DFT results

| crystal | symmetry | case | method | remark | result | observed |
|---|---|---|---|---|---|---|
| SrNb2O6 | P21/c | at 300 K | r2SCAN meta-GGA | - | lattice thermal conductivity 4.1 W/(m K); isotopically pure lattice thermal conductivity 4.1 W/(m K); lattice thermal conductivity in 100 nm grains 3.2 W/(m K); lattice thermal diffusivity 1.7 mm²/s; isochoric heat capacity 2.40 MJ/(m³ K); heat capacity weighted anharmonic linewidth percent of frequency 2.2 | - |
| trigonal Hg2CdMgSe4 | P3m1 | P3m1 atomic arrangement with 20% mixed pairs | r2SCAN meta-GGA | - | volume 28.6 Å³ per atom | - |
| orthorhombic CuMgH3 | Ama2 | - | r2SCAN meta-GGA | - | calculated band gap 1.49 eV | - |
| hexagonal Sr4OBr6 | P63mc | - | r2SCAN+rVV10 | - | energy above hull 0.0 meV/atom; cohesive energy 4.37 eV/atom; density 4.46 g/cm³ | density = 4.47 g/cm³ (hexagonal, X-ray density) |
| tetragonal CuBa2Ge2O7 | P-421m | - | DFT (PBEsol) | - | formation energy -2.07 eV per atom | - |
| tetragonal Pd3Pt2Fe3 | P-4m2 | (001) plane strained biaxially by +4.5%, remaining dimensions unchanged | MACE-MPA-0 (machine-learned potential) | - | energy relative to the unstrained cell 65.11 meV/atom; mean in-plane stress, positive in tension 14.24 GPa | - |
| orthorhombic TaSr2N3 | Cmc21 | - | r2SCAN meta-GGA | - | energy above hull 0.0 meV/atom; cohesive energy 5.68 eV/atom; density 5.86 g/cm³; formation energy with spin-orbit coupling -1.356 eV/atom | - |
| Fe6Co2PtNi | P4mm | - | WC | - | density of states within about 0.2 eV of the Fermi level 0.853 states/eV per atom; spin polarisation near the Fermi level -42.11 %; largest spin moment on one atom 2.841 μB | - |
| junction between BaTiO3 and PbSnO3 on a (001) BaTiO3 substrate | - | - | a dielectric-dependent hybrid + spin-orbit coupling | - | hole barrier from the first layer into the second -0.212 eV; calculated first layer's gap 3.187 eV; calculated second layer's gap 3.181 eV | - |
| tetragonal RuMnTaTi | P4mm | - | r2SCAN meta-GGA | metallic, and in good metals electrons carry most of the heat | bulk over shear modulus 1.97; longitudinal sound speed 5.97 km/s; transverse sound speed 3.29 km/s; mean sound speed 3.66 km/s; Debye temperature 449 K; minimum lattice thermal conductivity 1.2 W/(m K) | - |
| orthorhombic Pt2Sc | Pnma | - | r2SCAN meta-GGA | - | interband ε2 (3 eV) 16; interband ε2 (5 eV) 12 | - |
| cubic NbZrSr2O6 | Fm-3m | - | r2SCAN meta-GGA | - | interband ε2 (0.5 eV) 0.46; interband ε2 (0.75 eV) 0.12; interband ε2 (1 eV) 0.04; interband ε2 (1.25 eV) 0.02; interband ε2 (1.5 eV) 0.01; interband ε2 (2 eV) 0.00 | - |